First-principles data

[r2SCAN meta-GGA] TaNbW14 (Cmmm): Bader partial charge averaged over Ta sites = 0.78 e, Bader partial charge averaged over Nb sites = 0.83 e, Bader partial charge averaged over W sites = -0.12 e
[r2SCAN meta-GGA] Li2HgAlF8 (Cmmm): Bader partial charge averaged over Li sites = 0.93 e, Bader partial charge averaged over Hg sites = 1.62 e, Bader partial charge averaged over Al sites = 2.64 e, Bader partial charge averaged over F sites = -0.76 e
[r2SCAN+rVV10] telluronevskite (Bi3TeSe2) (P-3m1): Bader partial charge averaged over Bi sites = 0.68 e, Bader partial charge averaged over Te sites = -0.68 e, Bader partial charge averaged over Se sites = -0.68 e
[r2SCAN meta-GGA] CsCu5S3 (Pmma): Bader partial charge averaged over Cs sites = 0.82 e, Bader partial charge averaged over Cu sites = 0.38 e, Bader partial charge averaged over S sites = -0.91 e
[r2SCAN meta-GGA] Mg5Au4In (P4/mmm): Bader partial charge averaged over Mg sites = 1.60 e, Bader partial charge averaged over Au sites = -1.73 e, Bader partial charge averaged over In sites = -1.08 e
[r2SCAN meta-GGA] KNa2 (P63/mmc): Bader partial charge averaged over K sites = 0.61 e
[r2SCAN+rVV10] C19H14Cl2O2 (P-1): Bader partial charge averaged over O sites = -1.14 e, Bader partial charge averaged over Cl sites = -0.28 e
[r2SCAN meta-GGA] Ni5Ga6 (Immm): Bader partial charge averaged over Ni sites = -0.38 e, Bader partial charge averaged over Ga sites = 0.32 e
[r2SCAN meta-GGA] YFeGe3 (Cmcm): Bader partial charge averaged over Y sites = 1.70 e, Bader partial charge averaged over Fe sites = 0.19 e, Bader partial charge averaged over Ge sites = -0.63 e
[r2SCAN meta-GGA] La2Zn5Pb (Cmcm): Bader partial charge averaged over La sites = 1.44 e, Bader partial charge averaged over Zn sites = -0.34 e, Bader partial charge averaged over Pb sites = -1.19 e
[r2SCAN meta-GGA] BaFeAl4 (Pmma): Bader partial charge averaged over Ba sites = 1.12 e, Bader partial charge averaged over Fe sites = -3.61 e, Bader partial charge averaged over Al sites = 0.62 e
[r2SCAN+rVV10] C13H11N3O7 (P21): Bader partial charge averaged over C sites = 0.25 e, Bader partial charge averaged over H sites = 0.27 e, Bader partial charge averaged over O sites = -0.81 e, Bader partial charge averaged over N sites = -0.15 e
[r2SCAN meta-GGA] MgAg14In (Amm2): Bader partial charge averaged over Mg sites = 1.56 e, Bader partial charge averaged over Ag sites = -0.12 e, Bader partial charge averaged over In sites = 0.11 e
[r2SCAN meta-GGA] K3Bi2(PO4)3 (C2/c): Bader partial charge averaged over K sites = 0.87 e, Bader partial charge averaged over Bi sites = 2.11 e, Bader partial charge averaged over P sites = 3.86 e, Bader partial charge averaged over O sites = -1.54 e
[r2SCAN meta-GGA] Ga2(HPO3)3 (P63/m): Bader partial charge averaged over Ga sites = 2.13 e, Bader partial charge averaged over H sites = -0.58 e, Bader partial charge averaged over P sites = 3.70 e, Bader partial charge averaged over O sites = -1.51 e
[r2SCAN meta-GGA] K2MgH4 (I4/mmm): Bader partial charge averaged over K sites = 0.79 e, Bader partial charge averaged over Mg sites = 1.65 e, Bader partial charge averaged over H sites = -0.81 e